{"compound": "YLa3Te6", "space_group": "#167", "system": "share: 10", "method": "PBE0 with 10% exact exchange", "band gap by PBE0 with 10% exact exchange [eV]": 1.36}